DFT results

Q: What does GGA-PBEsol give for tetragonal Ce₂CuS₄ in I4/mmm, tetragonal?
A: The volume of the unit cell is 281.0 Å³, the number of formula units Z is 2 and the volume per atom is 20.07 Å³.

Q: What does SOGGA11 give for tetragonal tungsten digermanide (WGe₂) in I4/mmm, tetragonal?
A: The unit cell volume is 94.02 Å³ and the number of atoms in the cell is 6.

Q: What does LDA give for alpha-nickel sulphide in P6₃/mmc, hexagonal?
A: The conventional cell volume (Z = 2) is 49.98 Å³ and the volume per atom is 12.50 Å³.

Q: What does MACE-MPA-0 (machine-learned potential) give for cubic AlGa in Pm3̄m, cubic?
A: The unit cell volume is 35.39 Å³ and the number of formula units Z is 1.

Q: What does GGA-PBEsol give for Na2Sr2CS in P-6?
A: The volume of the conventional unit cell (Z = 3) is 387.0 Å³.

Q: What does r²SCAN give for orthorhombic CuSSrTe₂Y in Cmcm, orthorhombic?
A: The unit cell volume is 638.4 Å³, the number of formula units Z is 4 and the volume per atom is 26.60 Å³.

Task: estimate the rev-vdW-DF2 result for NaBiO2 in Pm.
Answer: volume of the conventional unit cell 61.28 Å³ and number of formula units Z 1

Task: estimate the GGA-PBE result for orthorhombic O₃S₆TeW₂ in Cmmm, orthorhombic.
Answer: unit cell volume (24 atoms) 558.9 Å³ and volume per atom 23.29 Å³